First-principles data

[PBEsol] BeSO4 in I-4: isotropic shear modulus μ (Hill approximation) = 33.10 GPa, modulus of elasticity (Hill average) = 73.90 GPa, elastic modulus C11 = 80.79 GPa, elastic modulus C12 = -21.64 GPa, elastic modulus C13 = 25.59 GPa
[PET-OMAD-S (machine-learned potential)] InGa3As4 in P-4m2: isotropic shear modulus μ (Hill approximation) = 31.79 GPa, modulus of elasticity (Hill average) = 81.14 GPa, elastic modulus C11 = 109.1 GPa, elastic modulus C12 = 25.24 GPa, elastic modulus C13 = 46.52 GPa, elastic modulus C33 = 89.21 GPa
[PBEsol] stannite-type Cu2ZnGeSe4: isotropic shear modulus μ (Hill approximation) = 28.46 GPa, modulus of elasticity (Hill average) = 75.15 GPa, elastic modulus C11 = 93.11 GPa, elastic modulus C12 = 57.11 GPa, elastic modulus C13 = 58.36 GPa, elastic modulus C33 = 92.76 GPa
[MACE-MPA-0 (machine-learned potential)] HfZrCN in P3m1: isotropic shear modulus μ (Hill approximation) = 134.1 GPa, modulus of elasticity (Hill average) = 339.4 GPa, elastic modulus C11 = 466.6 GPa, elastic modulus C12 = 167.0 GPa, elastic modulus C13 = 103.8 GPa, elastic modulus C33 = 488.8 GPa
[PBEsol] Li3Sb in Fm-3m, [111] axis strained uniaxially by -1.5%: isotropic shear modulus μ (Hill approximation) = 28.79 GPa, modulus of elasticity (Hill average) = 68.06 GPa, strain-induced change in total energy = 1.191 meV atom⁻¹, uniaxial stress (+ tensile, − compressive) = -1.551 GPa, VRH Poisson's ratio = 0.182
[PET-OMAD-S (machine-learned potential)] CaCu2Si2 in I4/mmm: isotropic shear modulus μ (Hill approximation) = 60.41 GPa, modulus of elasticity (Hill average) = 149.8 GPa, elastic modulus C11 = 174.4 GPa, elastic modulus C12 = 39.44 GPa, elastic modulus C13 = 63.33 GPa, elastic modulus C33 = 186.8 GPa
[EAM (force field)] Fe3Co10Pt in P3m1: isotropic shear modulus μ (Hill approximation) = 52.18 GPa, modulus of elasticity (Hill average) = 142.2 GPa, elastic modulus C11 = 229.9 GPa, elastic modulus C12 = 159.4 GPa, elastic modulus C13 = 113.7 GPa, elastic modulus C33 = 320.9 GPa
[PET-OMAD-S (machine-learned potential)] CsCl-type LiHg: isotropic shear modulus μ (Hill approximation) = 16.74 GPa, modulus of elasticity (Hill average) = 43.76 GPa, elastic modulus C11 = 45.55 GPa, elastic modulus C12 = 33.97 GPa, elastic modulus C44 = 32.85 GPa, VRH Poisson's ratio = 0.307
[PET-OMAD-S (machine-learned potential)] La4SbP3 in Pm-3m: isotropic shear modulus μ (Hill approximation) = 17.33 GPa, modulus of elasticity (Hill average) = 48.32 GPa, ω_max(Γ) of the simulation cell = 166.6 1/cm, mixing energy relative to LaP and LaSb in the Fm-3m structure = 65.99 meV atom⁻¹, VRH Poisson's ratio = 0.394, speed of sound (longitudinal, polycrystalline) = 4.222 km s⁻¹
[PBEsol] WRuCuAl5 in P4/mmm: isotropic shear modulus μ (Hill approximation) = 100.6 GPa, modulus of elasticity (Hill average) = 250.5 GPa, elastic modulus C11 = 255.8 GPa, elastic modulus C12 = 141.8 GPa, elastic modulus C13 = 97.92 GPa, elastic modulus C33 = 286.6 GPa
[PET-OMAD-S (machine-learned potential)] In3GaSb4 in P-43m: isotropic shear modulus μ (Hill approximation) = 21.17 GPa, modulus of elasticity (Hill average) = 54.45 GPa, ω_max(Γ) of the simulation cell = 190.8 1/cm, mixing energy relative to GaSb and InSb in the F-43m structure = 9.702 meV atom⁻¹, VRH Poisson's ratio = 0.286, hardness (Vickers, empirical estimate) = 3.197 GPa
[PET-OMAD-S (machine-learned potential)] TiPtSi in Pnma: isotropic shear modulus μ (Hill approximation) = 89.64 GPa, modulus of elasticity (Hill average) = 231.9 GPa, VRH Poisson's ratio = 0.293, speed of sound (longitudinal, polycrystalline) = 5.450 km s⁻¹, isotropic aggregate V_S = 2.947 km s⁻¹, elastic-constant Debye temperature T_D = 401.2 K
[PBEsol] strontiofluorite (SrF2): isotropic shear modulus μ (Hill approximation) = 34.44 GPa, modulus of elasticity (Hill average) = 89.40 GPa, elastic modulus C11 = 125.5 GPa, elastic modulus C12 = 47.76 GPa, elastic modulus C44 = 31.77 GPa, ω_max(Γ) of the simulation cell = 350.7 1/cm [measured: shear modulus 34.5 GPa, Young's modulus 88 GPa (298 K), C11 125 GPa (single crystal, 298 K, adiabatic), C12 43.1 GPa (CaF2 type, single crystal, 298 K), C44 32.91 GPa (fluorite, single crystal, 77 K, ultrasonic)]
[PET-OMat-S (machine-learned potential)] RbLi4La in P6/mmm: isotropic shear modulus μ (Hill approximation) = 5.51 GPa, modulus of elasticity (Hill average) = 13.69 GPa, elastic modulus C11 = 19.59 GPa, elastic modulus C12 = 6.90 GPa, elastic modulus C13 = 3.86 GPa, elastic modulus C33 = 13.54 GPa
[PET-OMAD-S (machine-learned potential)] SrMoSe4 in I41/a: isotropic shear modulus μ (Hill approximation) = 8.75 GPa, modulus of elasticity (Hill average) = 24.15 GPa, elastic modulus C11 = 50.45 GPa, elastic modulus C12 = 28.66 GPa, elastic modulus C13 = 25.90 GPa, elastic modulus C33 = 42.14 GPa
[LDA] GaAl2P2Sb in P3m1: isotropic shear modulus μ (Hill approximation) = 43.64 GPa, modulus of elasticity (Hill average) = 109.8 GPa, elastic modulus C11 = 142.3 GPa, elastic modulus C12 = 46.61 GPa, elastic modulus C13 = 37.35 GPa
[PBEsol] La2BiSb in P4/mmm: isotropic shear modulus μ (Hill approximation) = 29.64 GPa, modulus of elasticity (Hill average) = 75.41 GPa, ω_max(Γ) of the simulation cell = 129.7 1/cm, mixing energy relative to LaSb and LaBi in the Fm-3m structure = 3.104 meV atom⁻¹, VRH Poisson's ratio = 0.272, speed of sound (longitudinal, polycrystalline) = 3.588 km s⁻¹
[PET-OMAD-S (machine-learned potential)] TaHfWC3 in I4mm: isotropic shear modulus μ (Hill approximation) = 139.5 GPa, modulus of elasticity (Hill average) = 361.7 GPa, elastic modulus C11 = 499.1 GPa, elastic modulus C12 = 260.1 GPa, elastic modulus C13 = 127.2 GPa, elastic modulus C33 = 630.6 GPa
[PET-OMAD-S (machine-learned potential)] β1-NiZn in P4/mmm: isotropic shear modulus μ (Hill approximation) = 74.57 GPa, modulus of elasticity (Hill average) = 193.8 GPa, elastic modulus C11 = 252.7 GPa, elastic modulus C12 = 95.47 GPa, elastic modulus C13 = 137.9 GPa, elastic modulus C33 = 199.4 GPa
[PET-OMat-S (machine-learned potential)] YNiIr in Pma2, 2 + 2 superlattice: isotropic shear modulus μ (Hill approximation) = 61.69 GPa, modulus of elasticity (Hill average) = 162.9 GPa, VRH Poisson's ratio = 0.320, speed of sound (longitudinal, polycrystalline) = 4.556 km s⁻¹, isotropic aggregate V_S = 2.343 km s⁻¹, elastic-constant Debye temperature T_D = 305.4 K